DFT results

We ran rev-vdW-DF2 on ScS2 [R3m] and found that its volume is 21.9 Å³/atom.
When orthorhombic PtIrLa [Imma] is calculated with r²SCAN, the bulk modulus is 173 GPa.
We ran r²SCAN on monoclinic CrMnNa2Se4 [P2/m] and found that its nearest neighbours (Cr–Se) is 2.56 Å, its nearest neighbours (Mn–Se) is 2.61 Å and its nearest neighbours (Na–Se) is 2.95 Å.
When tetragonal InZrRh2 [I4/mmm] is calculated with r²SCAN, the states at the Fermi level is 0.30 per eV per atom.
We ran r2SCAN+rVV10 on NbSnPtTe6 [R3] (+1% biaxial strain in the (0001) plane) and found that its strain normal to the (0001) plane is -1.216 %.
We ran r²SCAN on orthorhombic ordered Ba1.5Ca1.5Ag2 [Amm2] and found that its resistivity times mean free path along worst axis is 34.5 ×10⁻¹⁶ Ω m².
When hexagonal Pd3Rh2Ti3 [P-62m] is calculated with r²SCAN, the unscreened plasma energy of free electrons is 3.19 eV, the least unscreened plasma energy over polarisations is 2.33 eV, the lowest plasmon is 10.77 eV, the sunlight absorbed by an opaque piece is 41 %, the daylight through a 10 nm film is 21 % and the width of hyperbolic range is 0.00 eV.
When the (11-20) facet of rhombohedral AlH6P3O12 [R3c] is calculated with r2SCAN+rVV10, the surface ionization energy is 7.37 eV.
We ran rVV10 on monoclinic CdCa2IBr5 [Cm] (uniaxial strain ∥ [010]: -1.2%) and found that its energy relative to the unstrained cell is 0.523 meV/atom and its uniaxial stress, positive in tension is -0.431 GPa.
When CsBS2 [R-3c] is calculated with r2SCAN+rVV10, the mean electron mass is 2.50 m_e.
We ran LDA on triclinic BiSe2 [P-1] (at p = 3 GPa) (remark: doubtful: the gap is so narrow that the bands may be crossed or inverted) and found that its computed smallest direct gap is 0.173 eV.
When CsMn2FeO6 [C2/m] is calculated with r2SCAN+U, the bulk modulus is 63 GPa.
When triclinic Mo2MnO8 [P-1] is calculated with HSE, the computed layer band gap is 3.58 eV.
We ran r²SCAN on La8AgSn2 [C2/m] and found that its field gradient Vzz (Ag) is -2.07 ×10²¹ V/m², its field gradient's asymmetry (Ag) is 0.78, its field gradient Vzz (Sn) is 4.54 ×10²¹ V/m² and its field gradient's asymmetry (Sn) is 0.46.
We ran r2SCAN+rVV10 on Fm-3m Pt(110) on Fm-3m Rb2PtCl6(110) (remark: this method failed a lab check: work of separation) and found that its work of separation is 0.671 J/m².
When orthorhombic CeAsO4F [Pnma] is calculated with HSE, the computed band gap is 3.26 eV.
When K5AuO2Se [P4/mmm] is calculated with MACE-MPA-0 (machine-learned potential), the elastic constant C44 is 7.45 GPa, the Poisson's ratio (Hill average) is 0.286, the longitudinal speed of sound in a polycrystal is 3.451 km/s, the transverse speed of sound in a polycrystal is 1.891 km/s and the elastic Debye temperature is 204.2 K.
When trigonal Al2CuPt3 [P3m1] is calculated with PET-MAD-S 1.6 (machine-learned potential), the lowest optical phonon at the zone centre (negative if imaginary) is 45.14 cm⁻¹.
We ran r²SCAN on tetragonal Al2ZnAuLa [I-4m2] and found that its bulk modulus is 88 GPa.
When tetragonal ordered Sc0.75Al0.25N [I4/mmm] is calculated with MS0, the computed smallest direct gap is 0.898 eV.
When monoclinic KH4C2PO6 [P21] is calculated with r²SCAN, the strongest infrared line is 2454 cm-1, the strongest infrared line's intensity is 4427 km/mol, the total infrared intensity is 13988 km/mol and the highest polar longitudinal frequency is 3113 cm-1.
When monoclinic In2CeNaCl6 [C2/m] is calculated with HSE, the computed band gap is 4.00 eV.
When the (001) facet of monoclinic WSr2O5 [C2/c] (terminated by half a layer of O over Sr, from the bulk band edges) is calculated with r²SCAN, the surface electron affinity is 1.82 eV.
When rhombohedral Gd [R-3m] is calculated with r²SCAN, the interband ε2 (0.5 eV) is 52, the interband ε2 (0.75 eV) is 29, the interband ε2 (1 eV) is 29, the interband ε2 (1.25 eV) is 29, the interband ε2 (1.5 eV) is 23 and the interband ε2 (2 eV) is 15.
When triclinic Ag4TeSe2 [P1] is calculated with r2SCAN shifted to the HSE06 gap, the computed onset above band gap is 0.28 eV, the onset of direct absorption at 10 per μm is 1.44 eV, the direct absorption at 589 nm is 36 per μm and the efficiency of an ideal solar cell 0.5 μm thick by direct absorption is 22.9 %.
We ran GGA-PBEsol on tetragonal AlTi3N [P4/mbm] and found that its volume is 13.6 Å³/atom.
When tetragonal MoO5P [P4/n] (300 K) is calculated with r2SCAN+U+rVV10, the median speed (heat carriers along the best direction) is 2.7 km/s and the median lifetime (heat carriers along the best direction) is 14 ps.
We ran r2SCAN+rVV10 on monoclinic Sn2AsSe4 [Cc] and found that its electrons per atom (filled shells, Sn 5s) is 1.7, its band centre from the Fermi level (filled shells, Sn 5s) is -6.34 eV, its electrons per atom (filled shells, Sn 5p) is 1.8, its electrons per atom (filled shells, As 4s) is 1.9, its band centre from the Fermi level (filled shells, As 4s) is -10.87 eV and its electrons per atom (filled shells, As 4p) is 2.8.
We ran r²SCAN on wurtz-stannite FeCu2SiS4 and found that its rms displacement at 298 K (Cu, a) is 0.120 Å, its rms displacement at 298 K (Cu, b) is 0.119 Å, its rms displacement at 298 K (Cu, c) is 0.111 Å, its rms displacement at 298 K (Fe, a) is 0.099 Å, its rms displacement at 298 K (Fe, b) is 0.108 Å and its rms displacement at 298 K (Fe, c) is 0.102 Å.
When monoclinic MoTiAs4 [Cm] is calculated with r²SCAN, the quadrupole coupling size (Mo) is 3.41 MHz and the highest NQR line (Mo) is 0.917 MHz.
When rhombohedral Lu4Ba3O9 [R32] is calculated with r²SCAN, the mean electron mass is 1.40 m_e.
We ran r2SCAN with HSE06 band edges on Cl on N's site in Ta3N5 [Cmcm] (site 8f at 0 0.05 0.12, in equilibrium with the phases into which the crystal would decompose) (remark: further charges may be stable) and found that its formation energy with Fermi level in mid gap is 0.29 eV.